Simulation summary

| Formula | Space group | Functional | Result |
|---|---|---|---|
| KErTe2 | R-3m | r2SCAN+rVV10 | first moment of the normalized potassium partial phonon density of states 116 1/cm; first moment of the normalized erbium partial phonon density of states 92 1/cm; first moment of the normalized tellurium partial phonon density of states 99 1/cm |
| ScNb3(PO4)6 | R3 | r²SCAN | first moment of the normalized scandium partial phonon density of states 293 1/cm; first moment of the normalized niobium partial phonon density of states 270 1/cm; first moment of the normalized phosphorus partial phonon density of states 647 1/cm; first moment of the normalized oxygen partial phonon density of states 507 1/cm |
| NaNbSe2 | P6_3/mmc | r²SCAN | first moment of the normalized sodium partial phonon density of states 172 1/cm; first moment of the normalized niobium partial phonon density of states 204 1/cm; first moment of the normalized selenium partial phonon density of states 173 1/cm |
| low-cristobalite AlPO4 | C2221 | r²SCAN | first moment of the normalized aluminum partial phonon density of states 488 1/cm; first moment of the normalized phosphorus partial phonon density of states 668 1/cm; first moment of the normalized oxygen partial phonon density of states 536 1/cm |